Calculated properties

Crystal & Symmetry & Functional & Volume of the unit cell [Å³] & Number of formula units Z & Volume per atom [Å³] \\
\hline
lithium phosphide Li$_7$P & Fm$\bar{3}$m, #225 & BLYP & 528.9 & 4 & 16.53 \\